| formula | space group | functional | unit-cell volume (4 atoms) [Å³] |
|---|---|---|---|
| wurtzite ZnS | P63mc | MACE-MPA-0 (machine-learned potential) | 81.09 |